Computed values

formula  space group  system  method  result  experimental value
GaCoMgO4  P4122, No. 91  absolute temperature 300 K  r2SCAN+U  ω at 50% κph accumulation (100 nm grains) 135 1/cm; ω at 90% κph accumulation (100 nm grains) 279 1/cm  -
CdCsBr2F  P4/mmm, No. 123  -  r2SCAN+rVV10  mh* (ab plane) 0.46 m_0; mh* (∥ c) 30 m_0  -
BeN4H12Cl2  Pna21, No. 33  -  r2SCAN+rVV10 shifted to the HSE06 gap  n(0) 1.57; high-frequency dielectric constant 2.48; index of refraction at 589 nm 1.59; long-wavelength birefringence 0.012; birefringence Δn at 589 nm 0.012; Abbe number 53  -
Nb2SrBa3O9  P-3m1, No. 164  +2.4% equibiaxial strain in (0001), other strain components zero  GGA-PBEsol  lowest zone-center optical phonon frequency (negative if imaginary) -96.54 1/cm; ε∞ (isotropic average) 4.488; n_avg (long-wavelength limit, mean over directions) 2.119; birefringence (ne − no) -0.128  -
Sn3AlZn4Ba2  P-4m2, No. 115  -  r²SCAN  ΔEf -0.43 eV/atom  -
AlBiO3  Pnma, No. 62  -  r²SCAN  density of states effective mass for electrons 0.46 m_0; Nc at 300 K 7.8e+18 cm⁻³; energy separation between the two lowest conduction bands 1.66 eV; effective mass of holes 1.7 m_0; DOS effective mass m*_DOS (holes) 3.8 m_0; effective density of states for holes at T = 300 K 1.8e+20 cm⁻³  -
ordered MgSbS2Br0.5Cl0.5  Cm, No. 8  -  GGA-PBEsol  static εr 23.0  -
Li2Mg2P3O9N  P213  N vacancy  r2SCAN with HSE06 band edges  transition level (+1/+3) above Ev 2.40 eV; transition level (+1/+3) below Ec 5.06 eV; donor level (0/+1) above Ev 4.55 eV; donor level (0/+1) below Ec 2.90 eV; acceptor level (−1/0) above Ev 4.80 eV; acceptor level (−1/0) below Ec 2.66 eV  -
SnPb2As2S6  P-3, No. 147  -  r2SCAN+rVV10  distance to the convex hull 78 meV per atom; cohesive energy Ec 3.49 eV/atom; mass density 5.17 g/cm3; formation energy with SOC -0.330 eV/atom  -
AuIr5Sc6  Cmmm, No. 65  -  r²SCAN  ΔEf -1.05 eV/atom  -
AlAg2SbSe4  P1, No. 1  -  r2SCAN+rVV10  band gap pressure coefficient -93.1 meV/GPa; calculated V(dE_g/dV) 3.10 eV; incompressibility K 33.3 GPa  -
AlFe  Pm-3m, No. 221  -  r2SCAN+D3  effective isotropic shear modulus μ 69.1 GPa; Young's modulus (isotropic average) 171 GPa; isotropic transverse contraction ratio 0.237; second-order elastic constant C11 117 GPa; second-order elastic constant C12 88.3 GPa; second-order elastic constant C13 88.8 GPa  Young's modulus = 250 GPa (B2, polycrystal, typical value for 40-49 at.% Al)
CdAg2GeTe2Se2  C2, No. 5  -  MS2  calculated smallest valence-to-conduction band gap at the same k-point 0.161 eV  -
In4GaScP6  Pmm2  -  GGA-PBEsol  V/N 24.5 Å3/atom  -
CdI2-type SiS2  P-3m1, No. 164  +0.75% strain applied along the [11-20] axis  rev-vdW-DF2  lowest zone-center optical phonon frequency (negative if imaginary) 226.9 1/cm  -
YInSc2N4  P4mm, No. 99  -  BEEF-vdW  calculated smallest valence-to-conduction band gap at the same k-point 0.533 eV  -